formula  space group  functional  result
Sc3In2Al3N8  Cm  PET-OMat-S (machine-learned potential)  unit cell volume (32 atoms) 347.3 Å³
TaCu5  P4/mmm  r2SCAN+SOC  unit cell volume (6 atoms) 75.55 Å³
Y2CoAlO6  P21/c  GGA-PBE  unit cell volume 209.2 Å³; number of formula units Z 2; volume per atom 10.46 Å³
Pu4Sb2AsN2  C2/m  r²SCAN  unit cell volume 416.7 Å³; number of formula units Z 2
ZrTiSi2  Pmn21  SevenNet-l3i5 (machine-learned potential)  unit cell volume 131.8 Å³; number of formula units Z 2; volume per atom 16.47 Å³
Cd4Zn3S6Se  R3m  SevenNet-l3i5 (machine-learned potential)  unit cell volume (hexagonal axes) 1009 Å³; number of formula units Z 3
ZnMnSe2  P3m1  PET-OMat-S (machine-learned potential)  unit cell volume 198.8 Å³; number of atoms in the cell 8
ε1-Cu3Ge  -  GGA-PBEsol  unit cell volume (8 atoms) 97.77 Å³; volume per atom 12.22 Å³
TiCo  Pm-3m  MACE-MPA-0 (machine-learned potential)  unit cell volume 26.54 Å³; number of formula units Z 1; volume per atom 13.27 Å³
Hg4GeSTe4  I4mm  r²SCAN  unit cell volume 561.8 Å³; number of formula units Z 2; volume per atom 28.09 Å³
calcium-ferrite-type CaGa2O4  Pnma  r²SCAN  unit cell volume (Z = 4) 287.3 Å³
MgCu2VO4  P-6m2  GGA-PBE  unit cell volume (Z = 1) 93.56 Å³
TaMoC2  P-6m2  LDA  unit cell volume 41.94 Å³; number of formula units Z 1
rock-salt HfC  Fm-3m  PBEsol+SOC  unit cell volume (Z = 4) 97.58 Å³
Ca3IBr5  Cmmm  r2SCAN+rVV10  unit cell volume 1237 Å³; number of atoms in the cell 36
TiPN3  C2/m  r²SCAN  unit cell volume (Z = 4) 195.8 Å³
TaNb2TiC3  R3m  MACE-MPA-0 (machine-learned potential)  unit cell volume (hexagonal axes) 259.2 Å³; number of formula units Z 3
wurtzite GaP  P63mc  PET-OMAD-S+D3(BJ) (machine-learned potential)  unit cell volume (4 atoms) 78.17 Å³
Ir3OsP3Te3Se2  R3  r2SCAN+rVV10  unit cell volume (hexagonal axes, 36 atoms) 659.5 Å³; volume per atom 18.32 Å³
Sc4Os2InAl  Pmmm  PW91  unit cell volume 151.3 Å³; number of formula units Z 1
Hf2SnS4Se2  Cm  r2SCAN+D3(BJ)  unit cell volume (Z = 2) 427.7 Å³
h-WO3  P63/mcm  r²SCAN  unit cell volume 360.7 Å³; number of atoms in the cell 24; volume per atom 15.03 Å³
Al  Fm-3m  GGA-PBE  unit cell volume (4 atoms) 66.05 Å³
MgLiVO4  Cmcm  r²SCAN  unit cell volume 299.6 Å³; number of atoms in the cell 28
Sc2HfRh2  P-3m1  SCAN  unit cell volume (Z = 1) 96.56 Å³
Li4Hf3TiRh4Pb4  P-43m  r²SCAN  unit cell volume (16 atoms) 269.2 Å³; volume per atom 16.82 Å³
CsBeBr2Cl  Cmc21  r²SCAN  unit cell volume (20 atoms) 652.7 Å³
BiMnO3  R3c  GGA-PBEsol  unit cell volume (hexagonal axes) 359.8 Å³; number of formula units Z 6
MgSiO3 post-perovskite  -  LDA  unit cell volume 159.4 Å³; number of formula units Z 4; volume per atom 7.969 Å³
BaMg2CdAl2Ge2O10F2  C2  HSE  unit cell volume 530.4 Å³; number of atoms in the cell 40
WReS2Te2  P-3m1  rev-vdW-DF2  unit cell volume (12 atoms) 252.0 Å³; volume per atom 21.00 Å³
YbAu2  P6/mmm  GGA-PBEsol  unit cell volume (Z = 1) 61.36 Å³